DFT results

r²SCAN predicts that CeThS4 (P4/mmm) has an electrons per atom (filled shells, Ce 5d) of 2.0, an electrons per atom (filled shells, Ce 4f) of 1.1, a band centre from the valence band top (filled shells, Ce 4f) of -0.84 eV, an electrons per atom (filled shells, Th 6d) of 2.2, an electrons per atom (filled shells, Th 5f) of 0.7 and a band centre from the valence band top (filled shells, Th 5f) of -1.31 eV.
r²SCAN gives ScMgIrPt (P4mm) an interband ε2 (0.5 eV) of 50, an interband ε2 (0.75 eV) of 105, an interband ε2 (1 eV) of 86, an interband ε2 (1.25 eV) of 51, an interband ε2 (1.5 eV) of 31 and an interband ε2 (2 eV) of 16.
GGA-PBEsol predicts that Cs3RbPd2Te4 (C2) (at 4 GPa) (remark: doubtful) has a static permittivity of 10.1.
HSE06 gives a random alloy of Cu0.5Ag0.5AlS2 (I-42d) a theoretical band gap with spin-orbit coupling of 2.99 eV and a theoretical gap bowing of 0.66 eV.
r²SCAN+SOC predicts that TaIr2Cu (I4/mmm) (+0.8% biaxial strain in the (001) plane) has a volume of 14.5 Å³/atom.
r²SCAN gives S substituting for O in Ba2LaTaO6 (R-3) (1 in 18) a substitution energy of 2.70 eV.
r²SCAN+rVV10 gives La4GaTeSe2 (P2/m) a plasma frequency of 2.82 eV, a rms Fermi velocity of 4.07 ×10⁵ m/s, a resistivity times mean free path of 27.5 ×10⁻¹⁶ Ω m², a lowest plasma frequency of 2.54 eV, a highest plasma frequency of 3.12 eV and a resistivity times mean free path along best axis of 25.0 ×10⁻¹⁶ Ω m².
r²SCAN + SOC predicts that KGa3 (I-4m2) has a valence spin splitting of 1 meV and a conduction spin splitting of 28 meV.
r²SCAN predicts that CaSc3Au4 (R-3m) has a colour CIELAB (L*) of 69, a colour CIELAB (a*) of 12, a colour CIELAB (b*) of 9 and a colour CIELAB (C*) of 15.
r²SCAN predicts that HfFe4P12 (Im-3) has a mean Bader charge (Hf) of 1.97 e, a mean Bader charge (Fe) of 0.25 e and a mean Bader charge (P) of -0.25 e.
r²SCAN gives the (110) surface of Ca3Bi2O7 (Cmc21) (ending in O over Ca (out of CaO) and O) an outer atoms move out from slab middle (O) of -0.58 Å.
r²SCAN predicts that CsHgIrF6 (P312) has an energy above hull of 55 meV/atom, a cohesive energy of 3.44 eV/atom, a density of 5.61 g/cm³ and a formation energy with spin-orbit coupling of -1.945 eV/atom.